Compound; Space group; Case; Method; Remark; Result
MgPt2Si2; C2/m; -; DFT (LDA); doubtful: it includes the strain energy of another functional's geometry; energy of formation -0.73 eV/atom
Zr-Al-Sn compound Zr₆AlSn₂; P-62m, No. 189; -; DFT-r2SCAN; -; "width of hyperbolic range 0.00 eV; mean interband ε2 from 800 to 2500 nm 29"
Ce-In compound Ce₃In; Pm-3m, No. 221; -; DFT-r2SCAN; -; "interband ε2 (3 eV) 12; interband ε2 (5 eV) 7.0"
4H-SiC; -; Sc incorporated on the Si sublattice neighboring Mg incorporated on the Si sublattice (ScSi–MgSi); DFT-HSE06; -; "net spin moment (charge -2) 1 μB; net spin moment (charge -3) 0 μB"